Simulation summary

When BiAlCl₆ in P1̄ is calculated with r2SCAN+rVV10, the highest ²⁰⁹Bi NQR frequency is 82.9 MHz. We ran r2SCAN+rVV10 on Cs₄NaBi₂ in R3̄m and found that its highest ²⁰⁹Bi NQR frequency is 180.79 MHz. When Bi(BF₄)F₂ in P1̄ is calculated with r2SCAN+rVV10, the highest ²⁰⁹Bi NQR frequency is 46.2 MHz. When BiCl3 in Pnma is calculated with r2SCAN+D4, the highest ²⁰⁹Bi NQR frequency is 38.0 MHz.